{"formula": "Ca4PdN", "sg": "C2/c", "xc": "DFT-r2SCAN", "energy width ΔE of the hyperbolic window [eV]": 0.00, "mean ε2 over 800–2500 nm (interband only, no Drude term)": 22}
{"formula": "ScAu6In", "sg": "C2/m", "xc": "DFT-r2SCAN", "energy width ΔE of the hyperbolic window [eV]": 0.00, "mean ε2 over 800–2500 nm (interband only, no Drude term)": 45}
{"formula": "Sc5Zr4Ag", "sg": "P4/mmm", "xc": "DFT-r2SCAN", "energy width ΔE of the hyperbolic window [eV]": 0.00, "mean ε2 over 800–2500 nm (interband only, no Drude term)": 44}
{"formula": "Hf4Zn3Ga", "sg": "Pmm2", "xc": "DFT-r2SCAN", "energy width ΔE of the hyperbolic window [eV]": 0.00, "mean ε2 over 800–2500 nm (interband only, no Drude term)": 24}